DFT-PBEsol predicts that K₂Si₄O₉ (potassium tetrasilicate) (space group P-1) has a unit-cell volume of 481.7 Å³ and a number of formula units Z of 2. hybrid DFT (HSE06) gives Cd₃Zn₂Se₃Te₂ (space group Cm) a unit-cell volume of 577.0 Å³ and a number of atoms in the cell of 20. PET-MAD-S 1.6 (machine-learned potential) predicts that TiSn₃S₇Se (space group R3m) has a unit-cell volume (hexagonal axes, Z = 3) of 839.2 Å³ and a volume per atom of 23.31 Å³. PET-MAD-S 1.6 (machine-learned potential) predicts that K₆Au₂Si₃Ge₅ (space group Pm) has a unit-cell volume of 478.1 Å³, a number of formula units Z of 1 and a volume per atom of 29.88 Å³. DFT-PBEsol gives Ir₂Ni (space group Pnma) a unit-cell volume of 155.5 Å³ and a number of atoms in the cell of 12. DFT (LDA) predicts that wurtzite beryllium selenide has a unit-cell volume (4 atoms) of 65.29 Å³. DFT-PBE gives In₅P₄As (space group Imm2) a unit-cell volume of 541.0 Å³ and a number of atoms in the cell of 20. DFT-PBE gives K₂Cu₃Se₃ (space group P4/nmm) a unit-cell volume of 365.1 Å³ and a number of atoms in the cell of 16. r2SCAN+U gives Ag2CoAlF7 (space group P-1) a unit-cell volume of 278.1 Å³ and a number of formula units Z of 2. DFT-PBEsol gives Co₃Ge₂ (space group P-6m2) a unit-cell volume (5 atoms) of 62.30 Å³. DFT (r2SCAN) gives Al₂SbAs (space group P-4m2) a unit-cell volume of 104.3 Å³ and a number of formula units Z of 1. DFT (r2SCAN) predicts that Ni₂Pd (space group Immm) has a unit-cell volume (6 atoms) of 72.90 Å³.